Calculated properties

We ran PBE on LuCo4B in P6/mmm and found that its cell volume V is 144.5 Å³ and its number of formula units Z is 2.

We ran PBEsol on Fe10CoPt in P-1 and found that its cell volume V (Z = 1) is 138.7 Å³.

We ran PBEsol on Sr2BiTaO6 in Fm-3m and found that its cell volume V (40 atoms) is 612.7 Å³.

When lanthanum indate (LaInO3) in P6_3cm is calculated with r2SCAN, the cell volume V (30 atoms) is 470.7 Å³ and the volume per atom is 15.69 Å³.

When defect chalcopyrite zinc indium telluride is calculated with r2SCAN+rVV10, the cell volume V is 467.7 Å³ and the number of formula units Z is 2.

When ordered Cd0.75Zn0.25Se in I-42m is calculated with HSE06, the cell volume V (16 atoms) is 438.5 Å³ and the volume per atom is 27.41 Å³.

When KPt2S3 in R-3m is calculated with PET-OMAD-S (machine-learned potential), the cell volume V (hexagonal axes) is 822.6 Å³, the number of formula units Z is 6 and the volume per atom is 22.85 Å³.

We ran PBEsol on CaPbNb2O6 in P4/mmm and found that its cell volume V is 128.9 Å³ and its number of atoms in the cell is 10.

When Ni3AlS4 in I-42m is calculated with MACE-MPA-0 (machine-learned potential), the cell volume V is 272.2 Å³ and the number of atoms in the cell is 16.

We ran r2SCAN on Si2BP in I-42d and found that its cell volume V (Z = 4) is 242.9 Å³.

When Al2GaB3N3P3 in P31m is calculated with PBE, the cell volume V (Z = 1) is 141.1 Å³.

We ran PBE+U on YFeSi2O7 in C2 and found that its cell volume V is 263.1 Å³ and its number of atoms in the cell is 22.